According to r2SCAN+rVV10, CaSn2 (P6_3/mmc) has a mean atomic volume of 31.4 Å³ per atom.
According to PBEsol, B6MgTa2 (P6/mmm) has a mean atomic volume of 9.0 Å³ per atom.